Computed values

Fe3In (space group P63/mmc) by PBEsol => D(E) averaged from about 0.2 eV below to about 0.2 eV above EF 0.605 states/eV per atom, spin polarization near EF -38.22 %, maximum atom-resolved spin moment 2.248 μ_B
tetragonal SmMn2Sn2 (space group I4/mmm, tetragonal) by r2SCAN (remark: not the ground state) => D(E) averaged from about 0.2 eV below to about 0.2 eV above EF 1.281 states/eV per atom, spin polarization near EF 71.21 %, maximum atom-resolved spin moment 5.347 μ_B
cubic Pd7Sn (space group Fm-3m, cubic) by LDA => D(E) averaged from about 0.2 eV below to about 0.2 eV above EF 1.247 states/eV per atom
cubic SrCa3Cu (space group Pm-3m, cubic), at the lattice parameters of SrCa3Pt by LDA (remark: doubtful) => D(E) averaged from about 0.2 eV below to about 0.2 eV above EF 1.077 states/eV per atom
monoclinic Hf2VSe6 (space group C2/m, monoclinic) by TASK => D(E) averaged from about 0.2 eV below to about 0.2 eV above EF 0.409 states/eV per atom, spin polarization near EF 74.23 %, maximum atom-resolved spin moment 1.708 μ_B
cubic LiScPdNi (space group F-43m, cubic) by r2SCAN => D(E) averaged from about 0.2 eV below to about 0.2 eV above EF 0.497 states/eV per atom, mean Fermi speed 4.970 10⁵ m/s
tetragonal Co2PdGeSi2 (space group P4/mmm, tetragonal) by r2SCAN => D(E) averaged from about 0.2 eV below to about 0.2 eV above EF 0.351 states/eV per atom, spin polarization near EF -6.80 %, maximum atom-resolved spin moment 0.784 μ_B
monoclinic Au6Ag2Zn3 (100) (space group C2/m, monoclinic), film thickness 4.6 Å by SG4 => D(E) averaged from about 0.2 eV below to about 0.2 eV above EF 0.277 states/eV per atom
MgRuCuZn (space group Pmmm), +2.4% biaxial strain in the (001) plane by LAK => D(E) averaged from about 0.2 eV below to about 0.2 eV above EF 0.435 states/eV per atom, mean Fermi speed 4.386 10⁵ m/s
hexagonal Nb2AlN (space group P63/mmc, hexagonal), under biaxial strain of +2.4% in the (10-10) plane, other dimensions fixed by PBEsol+D3(BJ)-ATM => D(E) averaged from about 0.2 eV below to about 0.2 eV above EF 0.303 states/eV per atom
cubic TaMoNiAl (space group F-43m, cubic) by PBEsol+SOC => D(E) averaged from about 0.2 eV below to about 0.2 eV above EF 0.510 states/eV per atom
tetragonal ZrNb (space group P4/nmm, tetragonal) by HSE06 => D(E) averaged from about 0.2 eV below to about 0.2 eV above EF 1.091 states/eV per atom, mean Fermi speed 4.333 10⁵ m/s